Simulation summary

## Na2U3S8 (C2/m)
r2SCAN+rVV10 results
cell volume: 705.9 Å³
number of formula units Z: 2

## Hf2SnS5Te (P1)
r2SCAN+D3(BJ) results
unit cell volume: 223.7 Å³
number of atoms in the cell: 9

## YCuGa2Al (I-4m2)
r²SCAN results
unit cell volume (10 atoms): 175.6 Å³
volume per atom: 17.56 Å³

## MnFe3PdNi5 (Pmm2)
BEEF-vdW results
unit-cell volume (Z = 1): 121.5 Å³

## MgSiAs2 (P3m1)
r2SCAN+rVV10 results
cell volume (4 atoms): 89.12 Å³

## WHfS4 (P-6m2)
PBE+D3(BJ) results
conventional cell volume (6 atoms): 115.6 Å³
volume per atom: 19.27 Å³

## Al5As2Sb3 (R3m)
HSE results
unit cell volume (hexagonal axes, 30 atoms): 801.3 Å³

## 1T-Li2NiO2
r2SCAN+U results
volume of the conventional unit cell: 41.55 Å³
number of formula units Z: 1

## Lu2O2(O2) (C2/m)
r²SCAN results
volume of the conventional unit cell: 145.2 Å³
number of atoms in the cell: 12

## In3Ga2AlN6 (P3m1)
GGA-PBEsol results
unit cell volume (Z = 1): 158.4 Å³

## PbSnSeTe (R3m)
PET-OMat-S (machine-learned potential) results
unit cell volume (hexagonal axes): 379.2 Å³
number of formula units Z: 3

## KAsP2O7 (C2/c)
r²SCAN results
unit cell volume (Z = 4): 643.7 Å³
volume per atom: 14.63 Å³